Q: What does PET-OMAD-S+D3(BJ) (machine-learned potential) give for MgZn3S3Te (P3m1)?
A: The shear modulus (Hill average) is 21.95 GPa, the Young's modulus (Hill average) is 59.14 GPa, the elastic constant C11 is 93.34 GPa, the elastic constant C12 is 50.77 GPa, the elastic constant C13 is 41.27 GPa and the elastic constant C33 is 131.1 GPa.

Q: What does r²SCAN give for SrMgAu (P-62m)?
A: The colour CIELAB (L*) is 85, the colour CIELAB (a*) is 0.00, the colour CIELAB (b*) is 3 and the colour CIELAB (C*) is 3.